With r2SCAN+rVV10, we obtain for C<sub>28</sub>H<sub>28</sub>Br<sub>2</sub>N<sub>4</sub>O<sub>10</sub>Zn [P-1, #2] an energy above hull of 207 meV/atom, a cohesive energy of 4.92 eV/atom and a density of 1.88 g/cm³.

With PBEsol+SOC, we obtain for La<sub>3</sub>SnO [Pm-3m, #221] a superconducting temperature at other mu star (0.10) of 3.2 K and a superconducting temperature at other mu star (0.16) of 1.5 K.

Calculations on KScZr<sub>2</sub>O<sub>6</sub> [Imm2, #44] with HSE yield a volume of 13 Å³/atom.

Calculations on Rb<sub>2</sub>Sc<sub>2</sub>PaSe<sub>6</sub> [C2/m, #12] with r2SCAN+rVV10 yield an electrons per atom (filled shells, Se 4p) of 4.7 and a band centre from the valence band top (filled shells, Se 4p) of -3.24 eV.

With r2SCAN+U, we obtain for BaCr(AsO4)2 [C2/m] (at 600 K) a lattice thermal conductivity within one 100 nm grain (a) of 1.4 W/(m K), a lattice thermal conductivity within one 100 nm grain (b) of 2.0 W/(m K) and a lattice thermal conductivity within one 100 nm grain (c) of 0.92 W/(m K).

With r2SCAN+U, we obtain for a substitutionally disordered alloy of Sr<sub>2</sub>V<sub>0.733</sub>Ir<sub>0.267</sub>O<sub>4</sub> [I4/mmm, #139] (remark: One of its two starts of the spins gave no result, and may have been far lower, so its energies are only upper limits) a mean nearest neighbour distances (V–O) of 1.93 Å and a mean nearest neighbour distances (Ir–O) of 2.01 Å.

Calculations on Ca<sub>6</sub>PtAu<sub>5</sub> [Cmmm, #65] with r²SCAN yield a mean interband ε2 from 800 to 2500 nm of 2.6.

With r²SCAN, we obtain for SrPtZn4 [P-6m2] a mean Bader basin volume (Sr) of 18.4 Å³, a mean Bader basin volume (Pt) of 24.3 Å³ and a mean Bader basin volume (Zn) of 16.8 Å³.

With r2SCAN+U, we obtain for cobaltkieserite (CoSO<sub>4</sub>·H<sub>2</sub>O) an elastic constant (C46) of 7.3 GPa.

With PET-OMAD-S (machine-learned potential), we obtain for La<sub>2</sub>CuSn<sub>6</sub> [Amm2, #38] ((001)-plane biaxial strain: +2%) a volume of 27 Å³/atom.

With r²SCAN, we obtain for ZrPt<sub>2</sub>Ag [P4/mmm, #123] a permittivity at 633 nm (ε1) of 19 and a permittivity at 633 nm (ε2) of 18.

With SCAN, we obtain for MnFe2 [Fmmm] a density of states within about 0.4 eV of the Fermi level of 0.601 states/eV per atom, a spin polarisation near the Fermi level of 11.48 % and a largest spin moment on one atom of 2.402 μB.

Calculations on MgMnS<sub>2</sub> [R3m, #160] with r²SCAN yield a bulk modulus of 60 GPa.

Calculations on Ca<sub>3</sub>SiO [Pnma, #62] with r²SCAN yield an energy above hull of 0.0 meV/atom, a cohesive energy of 4.39 eV/atom and a density of 2.63 g/cm³.

With PBEsol+DMFT, we obtain for Hf<sub>2</sub>VS<sub>5</sub>Te [P3m1, #156] a largest lasting moment of a d shell in the paramagnet of 1.212 μB, a largest instantaneous moment of a d shell of 2.001 μB and a mass enhancement of the quasiparticles of 2.160.

With r²SCAN, we obtain for Ti<sub>2</sub>Bi [I4/mmm, #139] a rms displacement along one axis at 0 K (Ti) of 0.046 Å and a rms displacement along one axis at 0 K (Bi) of 0.032 Å.

Calculations on Sc<sub>3</sub>HfAl<sub>8</sub> [P3m1, #156] with GGA-PBEsol (remark: without LO-TO splitting) yield a highest zone-center phonon frequency of 478 cm-1.

Calculations on Hf2Ni2InBi [I-42d] with r²SCAN yield a hole Frohlich coupling of 0.205, a hole polaron binding of 5.9 meV, a hole polaron mass of 0.81 m_e and a mean longitudinal polar phonon of 29 meV.

Calculations on CaMg<sub>5</sub>As<sub>4</sub> [P-3m1, #164] ((10-10)-plane biaxial strain: -1.5%) with LDA yield an energy relative to the unstrained cell of 3.218 meV/atom and a mean in-plane stress, positive in tension of -1.637 GPa.

With r²SCAN, we obtain for ScAgAuZn [F-43m, #216] a states at the Fermi level per eV per atom of its element (Sc 3d) of 1.16, a states at the Fermi level per eV per atom of its element (Ag 4d) of 0.061, a states at the Fermi level per eV per atom of its element (Au 5d) of 0.081 and a states at the Fermi level per eV per atom of its element (Zn 3d) of 0.007.

Calculations on Hf<sub>3</sub>RhPd<sub>2</sub>Al<sub>3</sub> [P-62m, #189] with r²SCAN yield an elastic constant (C11) of 187 GPa, an elastic constant (C12) of 154 GPa, an elastic constant (C13) of 128 GPa, an elastic constant (C33) of 216 GPa and an elastic constant (C44) of 75.2 GPa.

With r2SCAN+U, we obtain for Na<sub>9</sub>U<sub>3</sub>Si<sub>4</sub>O<sub>20</sub>F<sub>2</sub> [P2/m, #10] a formation energy of -2.9 eV/atom.

Calculations on neutral V<sub>Ca</sub> in Ca<sub>2</sub>Pd<sub>4</sub>Ge<sub>3</sub> [Cmcm, #63] with r²SCAN yield a change of the net moment by a vacancy of 0.00 μB.

With r2SCAN+SOC, we obtain for electrons as charge carriers in aluminum orthoarsenate [I-4, #82] a Seebeck coefficient at 900 K (doping 1e+18 per cm³) of -562 μV/K, a Seebeck coefficient at 900 K (doping 1e+19 per cm³) of -365 μV/K and a Seebeck coefficient at 900 K (doping 1e+20 per cm³) of -179 μV/K.

With r²SCAN, we obtain for MoGa [P4/nmm, #129] a shear modulus of 97.0 GPa, a Young's modulus of 247 GPa, a Poisson ratio of 0.27, a density of 9.03 g/cm³, a hydrostatic bulk modulus of 182 GPa and a universal anisotropy index of 0.17.

Calculations on KFe(NO<sub>3</sub>)(PO<sub>4</sub>) [P-1, #2] with r2SCAN+U yield a mean spins with what they induce (Fe) of 5 μB.

With r2SCAN+rVV10 shifted to the HSE06 gap, we obtain for Na<sub>2</sub>AgPmBr<sub>6</sub> [R3, #146] a refractive index at long wavelengths of 1.85, an electronic permittivity of 3.41, a refractive index at 589 nm of 1.89, a birefringence at long wavelengths of 0.000, a birefringence at 589 nm of 0.001 and a Abbe number of 27.

With r²SCAN, we obtain for Rh5Ga2Sb [Pbam] a mean Bader basin volume (Rh) of 16.0 Å³, a mean Bader basin volume (Ga) of 11.4 Å³ and a mean Bader basin volume (Sb) of 14.8 Å³.

Calculations on electrons as charge carriers in TeSe<sub>2</sub> [P2<sub>1</sub>, #4] with HSE06+SOC yield a highest power factor over relaxation time (300 K) of 12 ×10¹⁰ W/(m K² s), a highest power factor over relaxation time (600 K) of 30 ×10¹⁰ W/(m K² s) and a highest power factor over relaxation time (900 K) of 44 ×10¹⁰ W/(m K² s).

With HSE06+SOC, we obtain for mobile holes (h⁺) in La<sub>2</sub>ZrS<sub>5</sub> [Pnma, #62] a highest power factor over relaxation time (300 K) of 4.5 ×10¹⁰ W/(m K² s), a highest power factor over relaxation time (600 K) of 13 ×10¹⁰ W/(m K² s) and a highest power factor over relaxation time (900 K) of 22 ×10¹⁰ W/(m K² s).

Calculations on the (211) surface plane of LuNiC<sub>2</sub> [Amm2, #38] (without spin polarization) with r²SCAN yield a surface energy of 1.9 J/m2.

Calculations on chalcopyrite-type BeSiP<sub>2</sub> with r²SCAN yield a Frohlich coupling (hole) of 0.15 and a Frohlich coupling (electron) of 0.12.